DFT results

We ran DFT-r2SCAN on the (010) facet of thortveitite-type Er2Si2O7 (terminated by Er over 2 O) and found that its E_surf is 1.52 J m-2.

When the (10-1) surface of Au2InGa (P21/m) (ending in half a plane of Ga over Au) is calculated with DFT-r2SCAN, the E_surf is 0.81 J m-2.

When the (221) facet of Fe13Ge3 (Pm-3m) is calculated with DFT-r2SCAN, the E_surf is 2.11 J m-2.

We ran r2SCAN+rVV10 on the (110) surface of NbRhCuIn (F-43m) (4.4 Å film) and found that its E_surf is 1.91 J m-2.

We ran DFT-r2SCAN on the (312) facet of Ti8Al7MnN16 (P-1) and found that its E_surf is 1.43 J m-2.

When the (11-2) facet of Pt2Y5O12 (C2/m) is calculated with DFT-r2SCAN, the E_surf is 1.08 J m-2.

When the (110) facet of L12 Ir3Ta (Pm-3m) is calculated with DFT-r2SCAN, the E_surf is 3.43 J m-2.

We ran DFT-r2SCAN on the (21-34) facet of WMg3O6 (R-3) (terminated by MgO over MgO2 and MgW2O5) and found that its E_surf is 1.29 J m-2.

When the (101) facet of Mn3V2Ta (P4/mmm) (film 8.3 angstroms in thickness) is calculated with SG4 (remark: doubtful: it includes the strain energy of another functional's geometry), the E_surf is 3.60 J m-2.

We ran DFT-r2SCAN on the (01-14) facet of Ag2Ca4NaTe6 (P-3m1) and found that its E_surf is 0.36 J m-2.

We ran DFT-r2SCAN on the (10-12) surface of La2GdO3 (P-3m1) and found that its E_surf is 0.89 J m-2.

When the (100) surface of ScFeSi (P4/nmm) (5.8 Å film) is calculated with DFT-PBEsol, the E_surf is 2.25 J m-2.

When the (110) surface of Sr4CaO5 (I4/m) (ending in SrO over SrO and CaO) is calculated with DFT-r2SCAN, the E_surf is 1.01 J m-2.

We ran DFT-r2SCAN on the (130) facet of Rh2ScSi (Cmcm) and found that its E_surf is 1.66 J m-2.

When the (11-20) facet of InRu4Hf3 (R-3m) is calculated with DFT-r2SCAN, the E_surf is 2.31 J m-2.

When the (101) facet of Mo5Ta2 (I4/mmm) (film 9.4 angstroms in thickness) is calculated with SOGGA (remark: doubtful: it includes the strain energy of another functional's geometry), the E_surf is 3.86 J m-2.

We ran DFT-r2SCAN on the (110) facet of IrTiGe (Ima2) and found that its E_surf is 1.66 J m-2.

We ran DFT-r2SCAN on the (001) facet of Al3CuSb2Te2 (P-4m2) (remark: may be polar) and found that its E_surf is 0.88 J m-2.

We ran DFT-r2SCAN on the (001) facet of VTi2O5 (C2/c) and found that its E_surf is 1.36 J m-2.